DFT results

| Formula | Space group | System | lab value | Method | Remark | Result |
|---|---|---|---|---|---|---|
| CaMo13P9 | P-6m2 | - | - | r2SCAN | - | interband ε2 (0.5 eV) 102; interband ε2 (0.75 eV) 53; interband ε2 (1 eV) 48; interband ε2 (1.25 eV) 41; interband ε2 (1.5 eV) 29; interband ε2 (2 eV) 22 |
| I-Cu2WSe4 | - | holes | - | HSE06 + SOC | - | highest power factor over relaxation time (300 K) 11 ×10¹⁰ W/(m K² s); highest power factor over relaxation time (600 K) 32 ×10¹⁰ W/(m K² s); highest power factor over relaxation time (900 K) 51 ×10¹⁰ W/(m K² s) |
| LaPtSn3 | I4mm | - | - | r2SCAN+SOC | - | density of states within about 0.2 eV of the Fermi level 0.277 states/eV per atom |
| Fr2PoCl6 | Fm-3m | - | - | r2SCAN+rVV10 | - | energy above hull 0.0 meV/atom; density 4.87 g/cm³; formation energy with spin-orbit coupling -1.612 eV/atom |
| (221)-oriented Cs3BiO3 surface | P213 | - | - | r2SCAN | perhaps lowered by a distortion | surface energy 0.3 J/m2 |
| chalcopyrite CuGaS2 | I-42d | - | - | HSE06 | doubtful: it includes the strain energy of another functional's geometry | formation energy -0.7 eV/atom |
| CsAgF2 | R-3m | on the lattice of RbAgF2 | - | r2SCAN | without LO-TO splitting | highest zone-center phonon frequency 537 cm-1 |
| V2CrCoIr2Al2 | P-4m2 | - | - | r2SCAN + SOC | - | orbital moments (spins along a, Cr) 0.024 μB |
| MoRu2B4 | Immm | - | - | r2SCAN | - | shear modulus 162 GPa; Young's modulus 417 GPa; Poisson ratio 0.29; density 8.77 g/cm³; hydrostatic bulk modulus 327 GPa; universal anisotropy index 0.10 |
| AlSb (110) with a SrTe (100) overlayer | - | - | - | r2SCAN+rVV10 with HSE06 band edges | - | valence offset (film less substrate) -0.59 eV; conduction offset (film less substrate) 0.05 eV |
| L12 Cu3Au | Pm-3m | - | Debye temperature = 284 K | rVV10 | - | longitudinal speed of sound 4.07 km/s; transverse speed of sound 1.90 km/s; Debye temperature 263 K |
| Y2SbSe | C2/m | - | - | MS-PBEl | - | density of states within about 0.4 eV of the Fermi level 0.374 states/eV per atom |
| interface between LuB2 and β-Ga2O3 (010) | - | - | - | r2SCAN with HSE06 band edges | this method failed its lab check | electron barrier -0.03 eV; hole barrier 4.22 eV |
| FeNi9Cu2 | P4/mmm | - | - | r2SCAN | - | formation energy 0.0 eV/atom |
| Eu2SiO3Cl2 | I4/m | - | - | r2SCAN | - | nearest neighbours (Si–O) 1.60 Å; nearest neighbours (Eu–O) 2.47 Å; nearest neighbours (Eu–Cl) 2.94 Å |
| Pu2Ni2Sn | P4/mbm | - | - | r2SCAN | not the ground state | density of states within about 0.2 eV of the Fermi level 1.074 states/eV per atom; spin polarisation near the Fermi level 60.24 %; largest spin moment on one atom 4.737 μB |
| SrPH | R3m | - | - | r2SCAN + SOC | - | valence spin splitting 0.00 meV; conduction spin splitting 0.00 meV; conduction spin splitting coefficient α 0.05 eV Å |
| AuSbSe | C2/m | on the lattice of AuSbTe | - | PBEsol | - | density of states within about 0.2 eV of the Fermi level 0.273 states/eV per atom |
| Mg2Zn2S3Se | Pm | - | - | HSE06 | - | calculated smallest direct gap 3.389 eV |
| TaNb2Zn | P4mm | - | - | r2SCAN | - | resistivity times mean free path along worst axis 10.7 ×10⁻¹⁶ Ω m² |
| NbFeSb | F-43m | - | - | r2SCAN+rVV10 | - | lowest optical vibration at Γ 213 cm⁻¹; highest vibration at Γ, with the longitudinal shift 363 cm⁻¹ |
| LaRu2 (111) deposited on AlPO4 (0001) | - | - | - | r2SCAN+rVV10 | this method failed a lab check: work of separation | work of separation 2.72 J/m² |
| KGaH2 | Cmcm | - | - | r2SCAN + SOC | - | undoped Seebeck coefficient (a, 900 K) -888 μV/K; undoped Seebeck coefficient (b, 900 K) -860 μV/K; undoped Seebeck coefficient (c, 900 K) -141 μV/K |
| Sc3In2Se6 | C2/m | - | - | r2SCAN+rVV10 | - | mean Bader basin volume (Sc) 10.8 Å³; mean Bader basin volume (In) 23.3 Å³; mean Bader basin volume (Se) 32.7 Å³ |
| LiBaP | P63/mmc | at 600 K | - | r2SCAN+rVV10 | - | frequency below which heat is carried in 100 nm grains (50%) 53 cm-1; frequency below which heat is carried in 100 nm grains (90%) 184 cm-1 |
| Sc4MgIr2Zn | R-3m | - | - | r2SCAN | - | reflectance (450 nm) 38 %; reflectance (550 nm) 37 %; reflectance (633 nm) 41 %; reflectance (650 nm) 41 % |
| HgIn2Se4 | I-4 | - | - | optB86b-vdW | - | formation energy -0.4 eV/atom |
| CoSi4O10 | P4/ncc | - | - | r2SCAN+rVV10 | - | formation energy -2.5 eV/atom |
| SiTe2 (0001) deposited on Sb2Te3 (0001) | - | - | - | r2SCAN+rVV10 | - | shortest distance across 3.74 Å; interface dipole 0.15 eV |
| Ca3Si9B36C | R3m | at 300 K | - | r2SCAN | - | cubic forces at classical thermal displacements percent of harmonic 12; four phonon percent of heat carrying phonons scattering 1; tunnelling percent of conductivity 1 |
| Sr2Mg2Zn15 | R-3m | - | - | r2SCAN | - | shear modulus 41.1 GPa; Young's modulus 102 GPa; Poisson ratio 0.24; density 6.14 g/cm³; hydrostatic bulk modulus 66.1 GPa; universal anisotropy index 0.10 |
| Sr4Ag | Fdd2 | - | - | r2SCAN | - | cohesive energy 2.09 eV/atom; density 3.07 g/cm³ |